{"formula": "Ge1 Hf2 O8 Si1", "sg": "I-4, #82", "xc": "GGA-PBEsol", "cell volume [Å³]": 239.5, "number of formula units Z": 2}
{"formula": "GaAlNP", "sg": "Pmm2", "xc": "MACE-MPA-0 (machine-learned potential)", "cell volume (Z = 1) [Å³]": 61.38, "volume per atom [Å³]": 15.34}